First-principles data

We ran r²SCAN on CeAgPb (P63mc) and found that its maximum ρλ over the transport axes is 794 ×10⁻¹⁶ Ω m².
We ran r²SCAN on monoclinic Pt2Ag5Au4 (P2/m) and found that its maximum ρλ over the transport axes is 27.5 ×10⁻¹⁶ Ω m².
When tetragonal Rh2HfGa (I4/mmm) is calculated with r²SCAN, the maximum ρλ over the transport axes is 89.5 ×10⁻¹⁶ Ω m².
We ran r²SCAN on Pd5Ag (Cmmm) and found that its maximum ρλ over the transport axes is 9.34 ×10⁻¹⁶ Ω m² and its current spin polarisation P is 12 %.